DFT results

At the DFT (PBEsol) level, ZnCN2 (space group I-42d) (-1% uniaxial strain along [110]) shows a lowest optical phonon at the zone centre (negative if imaginary) of 55.72 cm⁻¹, a mean electronic relative permittivity of 3.718 and a long-wavelength refractive index (mean over directions) of 1.928.

According to DFT (r2SCAN), Mg$_3$PdO$_2$(BO$_3$)$_2$ (space group C2/m) (at T = 600 K) has a lattice thermal conductivity of 11 W/(m K), an isotopically pure lattice thermal conductivity of 11 W/(m K), a lattice thermal conductivity in 100 nm grains of 8.5 W/(m K), a lattice thermal diffusivity of 3.0 mm²/s, an isochoric heat capacity of 3.70 MJ/(m³ K) and a heat capacity weighted anharmonic linewidth percent of frequency of 2.0.